HSE06 gives TlNO2 (space group P3121) (-2.4% biaxial strain in the (0001) plane) a lattice strain Δd/d0 of the (0001) planes of 2.823 %.